marcasite-type RuAs2 in Pnnm by r2SCAN shifted to the HSE06 gap -> calculated onset above band gap 0.61 eV, onset of direct absorption at 10 per μm 1.93 eV, direct absorption at 589 nm 25 per μm, efficiency of an ideal solar cell 0.5 μm thick by direct absorption 15.8 %
beta-GaS in P63/mmc, holes by HSE06 with spin–orbit coupling -> Seebeck coefficient at 600 K (doping 1e+18 per cm³) 577 μV/K, Seebeck coefficient at 600 K (doping 1e+19 per cm³) 380 μV/K, Seebeck coefficient at 600 K (doping 1e+20 per cm³) 188 μV/K
trigonal InGeO3 in P-31m, no. 162, interstitial H (H_i) by r2SCAN with HSE06 band edges -> transition level above valence band (+1/0) 2.69 eV, transition level below conduction band (+1/0) 0.05 eV
triclinic CaS2O3·6H2O in P-1, no. 2 by r2SCAN+rVV10 -> elastic constant (C45) -1.0 GPa, elastic constant (C46) 2.4 GPa, elastic constant (C56) 2.5 GPa
monoclinic SnBa4SiS8 in Pm, no. 6 by GGA-PBEsol (remark: doubtful: the cell and its end members may not have kept one structure) -> energy of mixing from Ba2SiS4 and Ba2SnS4 in the P21/m structure 8.373 meV/atom
tetragonal ZnBeSi2P4 in I-4, no. 82, interstitial H (H_i), Δμ at the growth limit of lowest defect ΔHf by r2SCAN with HSE06 band edges -> formation energy with Fermi level at valence band top (charge +1) 0.79 eV, formation energy with Fermi level at valence band top (charge -1) 3.50 eV
rhombohedral Al6YLa in R3m, no. 160 by r²SCAN -> interband ε2 (3 eV) 16, interband ε2 (5 eV) 8.4
NiGe(011) contact on BeO(10-10) by r2SCAN+rVV10 with HSE06 band edges (remark: this method failed a lab check: a barrier's change between two metals on one substrate) -> electron barrier 5.20 eV, hole barrier 4.40 eV
cubic trimolybdenum heptaantimonide in Im-3m, no. 229, uniaxial strain ∥ [001]: +1% by r²SCAN -> volume 22.3 Å³/atom
hexagonal HfAg2F6 in P-62m, no. 189 by r²SCAN -> mean electron mass 0.56 m_e
tetragonal ZnAuPtMn in P4mm, no. 99 by r²SCAN -> sizes of spin moments (with spin-orbit coupling, Mn) 4.05 μB
rhombohedral CdLi2GeBr6 in R3, no. 146 by r²SCAN -> volume 26.2 Å³/atom